Ca2IrP2 in C2/m
functional: r2SCAN
volume per atom: 20.8 A^3/atom

monoclinic OsSbTe in P21/c
functional: HSE06
volume per atom: 22.0 A^3/atom

Sc2Os5B4 in Pbam
functional: r2SCAN
volume per atom: 11.8 A^3/atom

tetragonal GaRh2TaGe4 in P-4n2
functional: PBEsol
volume per atom: 15.8 A^3/atom